HfTaCr2C4 (R-3m); PET-OMat-S (machine-learned potential) (remark: without LO-TO splitting); ω_max(Γ) 659 cm-1
Fe2Zn3 (P-3m1); HSE06 (remark: without LO-TO splitting); ω_max(Γ) 275 cm-1